Simulation summary

formula & symmetry & theory & remark & result \\
\hline
GdGaAl & P6$_{3}$/mmc & DFT-r2SCAN & - & cell volume 260.0 Å³; number of formula units Z 4 \\
K$_{2}$TeI$_{2}$Br$_{2}$ & P4$_{2}$/mnm & DFT-HSE06 & - & cell volume 591.0 Å³; number of formula units Z 2 \\
VAu$_{3}$ & I4/mmm & MACE-MPA-0 (machine-learned potential) & not the ground state & cell volume 137.4 Å³; number of atoms in the cell 8; volume per atom 17.17 Å³ \\
Fe$_{4}$CoAl$_{5}$ & P4/mmm & DFT-r2SCAN & - & cell volume (Z = 1) 124.9 Å³ \\
Mo2TeSe3 & C2/m & HSE06+D3(BJ) & - & cell volume (24 atoms) 478.6 Å³; volume per atom 19.94 Å³ \\
Zn2HgTe3 & I212121 & DFT-PBEsol & - & cell volume (Z = 4) 643.6 Å³; volume per atom 26.82 Å³ \\
MnNiTe2 & R3m & rev-vdW-DF2 & - & cell volume (hexagonal axes) 277.3 Å³; number of atoms in the cell 12 \\
NiAlGe & F$\bar{4}$3m & optB88-vdW & - & cell volume (Z = 4) 181.8 Å³ \\
Ta$_{2}$W$_{3}$CN$_{4}$ & P3m1 & DFT (LDA) & - & cell volume (Z = 1) 101.7 Å³ \\
Nb$_{4}$Mn$_{4}$Ni$_{4}$AlGa$_{3}$ & P$\bar{4}$3m & DFT (LDA) & - & cell volume 201.5 Å³; number of formula units Z 1 \\
Li$_{2}$TiSiO$_{5}$ & Pmn2$_{1}$ & DFT-r2SCAN & - & cell volume 181.4 Å³; number of atoms in the cell 18 \\
Hf2Nb5 & R-3m & BEEF-vdW & - & cell volume (hexagonal axes, Z = 3) 404.3 Å³; volume per atom 19.25 Å³ \\
In2GaAlSe6 & R3 & DFT-PBE & - & cell volume (hexagonal axes) 724.0 Å³; number of formula units Z 3; volume per atom 24.13 Å³ \\
ordered In$_{0.4}$Al$_{0.6}$P$_{0.4}$As$_{0.6}$ & R3m & DFT (LDA) & - & cell volume (hexagonal axes) 698.5 Å³; number of atoms in the cell 30 \\
Rh & Fm-3m & GFN1-xTB (tight binding) & - & cell volume (4 atoms) 56.87 Å³; volume per atom 14.22 Å³ \\
CuHg$_{2}$F$_{8}$ & C2/m & DFT-r2SCAN & - & cell volume 284.9 Å³; number of formula units Z 2 \\
NiBrCl & Cc & DFT (LDA) & - & cell volume (12 atoms) 247.0 Å³; volume per atom 20.59 Å³ \\
Fe$_{6}$PtPd & P4/mmm & PET-OMat-S (machine-learned potential) & - & cell volume 103.8 Å³; number of formula units Z 1 \\
AcPtP & P-6m2 & DFT-r2SCAN & - & cell volume (3 atoms) 68.43 Å³; volume per atom 22.81 Å³ \\
ErCl$_{3}$ & Cmcm & DFT-r2SCAN & - & cell volume (Z = 4) 390.7 Å³ \\
InBSb2 & Cm & AM05 & - & cell volume (8 atoms) 173.1 Å³ \\
ZrAsTe & Immm & r²SCAN+rVV10 & - & cell volume (12 atoms) 285.0 Å³ \\
Ba$_{2}$CaTaO$_{6}$ & C2/m & MACE-MPA-0 (machine-learned potential) & - & cell volume (20 atoms) 317.2 Å³ \\
Ba$_{4}$CdSn$_{6}$ & P$\bar{6}$m2 & r²SCAN+rVV10 & - & cell volume (Z = 1) 398.0 Å³ \\
Lu$_{2}$NAs & R$\bar{3}$m & PET-OMat-S (machine-learned potential) & - & cell volume (hexagonal axes) 213.9 Å³; number of atoms in the cell 12 \\
LaNi$_{2}$SbC & Cmcm & r²SCAN+rVV10 & - & cell volume 334.9 Å³; number of atoms in the cell 20 \\
Fe4Rh3Ir9 & Pm-3m & DFT-r2SCAN & - & cell volume (Z = 2) 438.4 Å³ \\
Rb$_{7}$O$_{3}$F & Cmcm & DFT-r2SCAN & - & cell volume (44 atoms) 1185 Å³; volume per atom 26.94 Å³ \\
Li$_{8}$SO$_{3}$ & Pm$\bar{3}$m & AM05 & - & cell volume 118.5 Å³; number of atoms in the cell 12 \\
Ba$_{6}$PdTe$_{3}$ & P$\bar{3}$m1 & r²SCAN+rVV10 & - & cell volume 471.1 Å³; number of formula units Z 1 \\
La$_{4}$AlFe$_{3}$O$_{12}$ & Im$\bar{3}$m & PET-OMat-S (machine-learned potential) & - & cell volume 477.4 Å³; number of atoms in the cell 40 \\
AlGa2InO6 & R3, No. 146 & DFT-PBEsol & - & cell volume (hexagonal axes) 304.7 Å³; number of formula units Z 3 \\